Simulation summary

formula, space group, functional, V/N [Å³ per atom]
Hf6P2As, P-62m, PBEsol, 17.9